Calculated properties

crystal & symmetry & system & theory & remark & result \\
\hline
Ga2SeS & P-3m1 & sheet, 3 layers & PBE+D3(BJ) & - & cleavage energy 0.30 J/m2 \\
rock salt TiN & Fm-3m, #225 & -3.6% uniaxial strain along [110] & PBEsol & - & frequency of the lowest Γ-point optical mode (negative values denote imaginary frequencies) 520.0 cm^-1; total EPC strength λ 0.650; electronic mean free path ℓ at 300 K 4.677 nm \\
PaOF$_3$ & R3m, #160 & - & r²SCAN+rVV10 & - & density 6.60 g/cm3; cohesive energy 6.38 eV/atom \\
LiSrPo$_3$ & P4/nmm, #129 & - & r²SCAN+rVV10 & - & formation energy -0.96 eV/atom \\
Tl3CrCl5 & I4/mcm & - & r²SCAN+U+rVV10 & - & average volume per atom 27.6 Å³ per atom \\
Na$_2$PdSb$_2$ & Cmcm, #63 & - & LDA & - & magnetization M 0.00 Bohr magnetons per atom \\
cubic CsK$_2$Sb & - & - & PBEsol & without LO-TO splitting & ω$_{max}$(Γ) 110 cm^-1 \\
SiPN3 & P21 & - & r2SCAN & - & shear elastic modulus 117 GPa; Young's modulus 277 GPa \\
TaNbO$_5$ & Pmc2$_1$, #26 & - & PBEsol & - & frequency of the lowest Γ-point optical mode (negative values denote imaginary frequencies) 55.25 cm^-1; direction-averaged optical dielectric constant 4.240; polarization-averaged long-wavelength refractive index 2.059 \\
CaZn$_2$Ga$_2$ & I4/mmm, #139 & - & PBEsol & - & bulk resistivity at room temperature 10.4 μΩ·cm \\
K$_2$BiGaF$_6$ & P2/m, #10 & - & r2SCAN & - & density 4.19 g/cm3; cohesive energy 3.88 eV/atom \\
MAX-phase Ti$_2$CGa & - & - & PBE & - & electronic DOS in a window of about ±0.2 eV centered on the Fermi energy 0.347 states/eV per atom \\
RbLuS$_2$ & R-3m, #166 & - & r²SCAN+rVV10 & - & static relative permittivity 10.7 \\
Na$_3$Zr$_2$Sn$_2$N$_5$ & P3m1, #156 & - & HSE06 & - & theoretical band-gap energy 1.58 eV \\
Cr$_2$TaO$_6$ & C2/m, #12 & - & r²SCAN+U+rVV10 & - & largest local moment 2.17 μB; magnetization 0.00 T; ferromagnetic stabilization energy relative to the lowest competing magnetic order -2 meV per magnetic atom \\
La$_3$Sc & Pm-3m, #221 & - & MACE-MPA-0 (machine-learned potential) & - & G$_H$ 19.52 GPa; Young's modulus E in the Hill approximation 48.68 GPa; max. Γ phonon freq. (computed cell) 135.9 cm^-1; mixing enthalpy (reference states: La and Sc, both in space group Fm-3m) 18.39 meV per atom; Hill-averaged Poisson ratio 0.247; polycrystalline longitudinal elastic wave velocity v$_l$ 3.203 km/s \\